{"compound": "K2O2", "space_group": "Cmce, orthorhombic", "system": "carriers: electrons, per-atom: 0.05", "method": "PBEsol", "superconducting Tc for n-type doping of 0.05 electrons/atom [K]": 16.6, "Tc (anisotropic, 0.05 e⁻/atom doping) [K]": 16.9, "e-ph coupling parameter at an excess electron concentration of 0.05 per atom": 0.95, "Allen-Dynes logarithmic average frequency ωln for n-type doping of 0.05 carriers per atom [meV]": 23.2}